- LaCo$_6$Ge$_6$ (space group P6/mmm): r2SCAN E above hull 157 meV/atom, E$_{coh}$ 4.39 eV per atom, electronic DOS g(E$_F$) 0.23 per eV per atom, Sommerfeld parameter γ from the bare DOS at E$_F$ 7.0 mJ/(mol K²), density ρ 8.48 g/cc
- AgScSi$_2$O$_6$ (space group C2/c): r2SCAN 50 K vibrational entropy 15 J/(mol K), 100 K vibrational entropy 48 J/(mol K), 200 K vibrational entropy 117 J/(mol K), 298 K vibrational entropy 177 J/(mol K), 600 K vibrational entropy 315 J/(mol K), 1000 K vibrational entropy 432 J/(mol K)
- Sc2Ru2C3 (space group C2/m): r2SCAN E above hull 57 meV/atom, E$_{coh}$ 6.60 eV per atom, electronic DOS g(E$_F$) 0.46 per eV per atom, Sommerfeld parameter γ from the bare DOS at E$_F$ 7.56 mJ/(mol K²), density ρ 6.20 g/cc
- RbLiSe (space group P4/nmm): r2SCAN+rVV10 50 K vibrational entropy 17.1 J/(mol K), 100 K vibrational entropy 44.4 J/(mol K), 200 K vibrational entropy 84.6 J/(mol K), 298 K vibrational entropy 111.6 J/(mol K), 600 K vibrational entropy 162.0 J/(mol K), 1000 K vibrational entropy 199.8 J/(mol K)
- Ba$_3$Rh$_2$Zn$_4$ (space group C2/m): r2SCAN E above hull 93 meV/atom, E$_{coh}$ 2.83 eV per atom, electronic DOS g(E$_F$) 0.53 per eV per atom, Sommerfeld parameter γ from the bare DOS at E$_F$ 11.16 mJ/(mol K²), density ρ 6.23 g/cc
- Ca$_6$PtAu$_5$ (space group Cmmm): r2SCAN E above hull 40 meV/atom, E$_{coh}$ 3.78 eV per atom, electronic DOS g(E$_F$) 0.63 per eV per atom, Sommerfeld parameter γ from the bare DOS at E$_F$ 17.8 mJ/(mol K²), density ρ 8.57 g/cc, formation enthalpy with spin-orbit coupling -0.830 eV per atom
- Ca$_2$Zn$_{15}$Ga$_2$ (space group R-3m): r2SCAN E above hull 38 meV/atom, E$_{coh}$ 1.89 eV per atom, electronic DOS g(E$_F$) 0.22 per eV per atom, Sommerfeld parameter γ from the bare DOS at E$_F$ 10.1 mJ/(mol K²), density ρ 6.56 g/cc
- Cu$_3$MgTe$_4$ (space group P-43m): r2SCAN E above hull 108 meV/atom, E$_{coh}$ 3.03 eV per atom, electronic DOS g(E$_F$) 0.60 per eV per atom, Sommerfeld parameter γ from the bare DOS at E$_F$ 11.28 mJ/(mol K²), density ρ 6.08 g/cc, formation enthalpy with spin-orbit coupling -0.226 eV per atom
- amorphous Ni$_{0.5}$W$_{0.17}$B$_{0.33}$: r2SCAN (remark: a learned potential made the glass) electronic DOS g(E$_F$) 0.53 per eV per atom, band-structure Sommerfeld coefficient γ$_{band}$ 1.6 ×10⁻⁴ k_B/K per atom
- TiPt5Sb (space group P4/mmm): r2SCAN E above hull 13 meV/atom, E$_{coh}$ 5.75 eV per atom, electronic DOS g(E$_F$) 0.73 per eV per atom, Sommerfeld parameter γ from the bare DOS at E$_F$ 12.04 mJ/(mol K²), density ρ 16 g/cc, formation enthalpy with spin-orbit coupling -0.627 eV per atom
- La$_2$Cu$_3$AuSn$_4$ (space group P-4m2): r2SCAN E above hull 5 meV/atom, E$_{coh}$ 4.14 eV per atom, electronic DOS g(E$_F$) 0.37 per eV per atom, Sommerfeld parameter γ from the bare DOS at E$_F$ 8.6 mJ/(mol K²), density ρ 8.54 g/cc, formation enthalpy with spin-orbit coupling -0.542 eV per atom
- NbSnS3Se (space group Pm): PBEsol+DMFT γ 9.060 mJ/(mol K²)